Compound	Space group	Theory	Remark	Result
FeNiB₂	P2₁/m	r2SCAN	-	DOS within ~0.2 eV of EF 0.320 states/eV per atom
CsFe₂(PO₄)₂	Pmc2₁	r2SCAN	the magnetic order is undecided	net magnetization 0.0 μB per atom
Ho₆BiSbO₆	Cm	r2SCAN	-	bulk modulus B0 111 GPa
SmCo2B2	I4/mmm	r2SCAN	4f levels left out	calculated energy band gap 0.0 eV
LaPdSn	P-62m	PBE	-	mass density 8.28 g cm⁻³; atomization energy per atom 4.64 eV per atom; N(EF) 0.28 per eV per atom
Ca(BF₄)F	I4̄m2	HSE06	-	formation enthalpy -3.5 eV per atom
PbSb2O6-type CaSb2O6	P-31m	r²SCAN+U	-	mass density 5.24 g cm⁻³; E_hull (compound itself excluded from the hull) -78 meV per atom
Ti6Ta4N5	Amm2	r2SCAN	-	formation enthalpy -1.3 eV per atom